Calculated properties

* bixbyite Y2O3, (H_i + H_i) complex: PBE0 transition level above valence band (+2/0) 3.54 eV, transition level above valence band (0/-2) 4.24 eV
* CdSn2Se2Te (space group P3m1), (0001) in-plane biaxial strain of +1.5%: PET-MAD-S 1.6 (machine-learned potential) lowest optical phonon at the zone centre (negative if imaginary) 33.50 cm⁻¹
* AlF3 (space group Cmcm), Ti_Al defect, Wyckoff position 8d at (0.25, 0.25, 0): r2SCAN with HSE06 band edges zero phonon line (hole capture at charge 0) 5.22 eV, relaxation energy (hole capture at charge 0) 1.66 eV, mean phonon energy (hole capture at charge 0) 82 meV, lower bound on the Huang Rhys factor (hole capture at charge 0) 20.3, emission peak if radiative (hole capture at charge 0) 3.56 eV
* β-glycine (C2H5O2N) (space group P21): r2SCAN+rVV10 electron effective mass 3.80 electron masses